First-principles data

At the rigid-ion Morse (force field) level, SnTiO4 [I-4m2] shows a unit cell volume of 147.8 Å³, a number of formula units Z of 2 and a volume per atom of 12.32 Å³. According to MACE-MPA-0 (machine-learned potential), Ca2CN2O [R-3m] has a cell volume V (hexagonal axes) of 264.2 Å³ and a number of atoms in the cell of 18. At the r2SCAN+rVV10 level, CaCdSi2O8H4 [P1] shows a unit-cell volume of 152.2 Å³, a number of atoms in the cell of 16 and a volume per atom of 9.510 Å³. According to PBE, Ag3AsO4 [P-43n] has a cell volume (16 atoms) of 242.1 Å³. According to PBE, NiPtGeSi [Pm] has a unit cell volume of 116.4 Å³ and a number of formula units Z of 2. At the MACE-MPA-0 (machine-learned potential) level, zinc-blende ZnSe [F-43m] shows a unit cell volume of 189.9 Å³ and a number of formula units Z of 4. According to revPBE+D3(BJ), MgTe [F-43m] has a conventional cell volume (Z = 4) of 258.3 Å³. According to r2SCAN+U, Cs3NiO4 [P-1] has a unit cell volume of 371.5 Å³ and a number of formula units Z of 2. At the SevenNet-l3i5 (machine-learned potential) level, Zn7MgO8 [Pm] shows a volume of the unit cell of 198.3 Å³ and a number of formula units Z of 1. At the Stillinger-Weber (force field) level, Cd3HgS2Se2 [Pmm2] shows a volume of the conventional unit cell (8 atoms) of 210.6 Å³. According to WC, AgLiPd2Hf2 [Amm2] has a cell volume (Z = 2) of 202.4 Å³ and a volume per atom of 16.86 Å³. According to r2SCAN+rVV10, MoTlKO4 [C2/m] has a unit cell volume of 509.3 Å³ and a number of atoms in the cell of 28. According to r2SCAN, Al3Pd5 [Pbam] has a volume of the conventional unit cell of 228.6 Å³, a number of formula units Z of 2 and a volume per atom of 14.29 Å³. At the r2SCAN level, Zn2Rh3Ge [Cmcm] shows a conventional cell volume (24 atoms) of 321.1 Å³. At the r2SCAN+rVV10 level, GaZnLa2 [Pmm2] shows a cell volume of 100.9 Å³ and a number of atoms in the cell of 4. According to r2SCAN, Cu13Ni3 [Amm2] has a unit-cell volume (32 atoms) of 359.0 Å³.